{"formula": "MnCu4Zn", "sg": "C2/m", "xc": "r²SCAN", "E_hull [meV per atom]": 33, "cohesive energy [eV/atom]": 3.43, "total DOS at the Fermi energy [per eV per atom]": 0.28, "bare electronic specific heat coefficient γ [mJ/(mol K²)]": 3.90, "mass density [g/cm³]": 8.43}
{"formula": "SmPO₄", "sg": "P6₄22, No. 181", "xc": "r²SCAN", "S_vib(50 K) [J/(mol K)]": 7.8, "S_vib(100 K) [J/(mol K)]": 29.4, "S_vib(200 K) [J/(mol K)]": 73.2, "S_vib(298 K) [J/(mol K)]": 109.2, "S_vib(600 K) [J/(mol K)]": 190.8, "S_vib(1000 K) [J/(mol K)]": 260.4}
{"formula": "TiLi", "sg": "P4/nmm, No. 129", "xc": "PBEsol+DMFT", "electronic specific heat coefficient [mJ/(mol K²)]": 5.436}
{"formula": "Ta2IrPd", "sg": "P4/mmm", "xc": "r²SCAN", "E_hull [meV per atom]": 79, "cohesive energy [eV/atom]": 7.26, "total DOS at the Fermi energy [per eV per atom]": 0.69, "bare electronic specific heat coefficient γ [mJ/(mol K²)]": 6.48, "mass density [g/cm³]": 17.17, "formation enthalpy with spin-orbit coupling [eV/atom]": -0.479}
{"formula": "Ta₃Au₂", "sg": "I4/mmm, No. 139", "xc": "r²SCAN", "E_hull [meV per atom]": 0.0, "cohesive energy [eV/atom]": 6.31, "total DOS at the Fermi energy [per eV per atom]": 0.62, "bare electronic specific heat coefficient γ [mJ/(mol K²)]": 7.35, "mass density [g/cm³]": 17.72, "formation enthalpy with spin-orbit coupling [eV/atom]": -0.195}
{"formula": "VPt4", "sg": "I4/m", "case": "(110) surface, 4.3 Å film", "xc": "PBEsol+DMFT", "electronic specific heat coefficient [mJ/(mol K²)]": 31.785}
{"formula": "Mg₂Sc₂Ni", "sg": "Fmmm, No. 69", "xc": "PBEsol+DMFT", "electronic specific heat coefficient [mJ/(mol K²)]": 7.405}
{"formula": "Ca₅Mg", "sg": "Cmmm, No. 65", "xc": "r²SCAN", "E_hull [meV per atom]": 35, "cohesive energy [eV/atom]": 2.02, "total DOS at the Fermi energy [per eV per atom]": 1.07, "bare electronic specific heat coefficient γ [mJ/(mol K²)]": 15.12, "mass density [g/cm³]": 1.60}
{"formula": "SrRhO₃", "sg": "P6₃/mmc, No. 194", "xc": "PBEsol+DMFT", "electronic specific heat coefficient [mJ/(mol K²)]": 7.320}
{"formula": "CdS₂O₃·2H₂O", "sg": "P2₁/c, No. 14", "xc": "r2SCAN+rVV10", "Cv(50 K) [J/(mol K)]": 42, "Cv(100 K) [J/(mol K)]": 86, "Cv(200 K) [J/(mol K)]": 144, "Cv(298 K) [J/(mol K)]": 178, "Cv(600 K) [J/(mol K)]": 228, "Cv(1000 K) [J/(mol K)]": 254}
{"formula": "GeSi₂As₃", "sg": "C2/m, No. 12", "xc": "r2SCAN+rVV10", "S_vib(50 K) [J/(mol K)]": 18.6, "S_vib(100 K) [J/(mol K)]": 55.8, "S_vib(200 K) [J/(mol K)]": 123.0, "S_vib(298 K) [J/(mol K)]": 172.8, "S_vib(600 K) [J/(mol K)]": 270.6, "S_vib(1000 K) [J/(mol K)]": 345.0}
{"formula": "V₄CrCo", "sg": "P4/mmm, No. 123", "xc": "r²SCAN", "E_hull [meV per atom]": 50, "cohesive energy [eV/atom]": 4.54, "total DOS at the Fermi energy [per eV per atom]": 0.75, "bare electronic specific heat coefficient γ [mJ/(mol K²)]": 10.68, "mass density [g/cm³]": 6.94}